With HSE06 hybrid DFT, we obtain for a N(Se) center in ordered BeTe0.75Se0.25 (No. 115) an E(0/1-) - E_VBM of 0.10 eV and an E_CBM - E(0/1-) of 2.53 eV.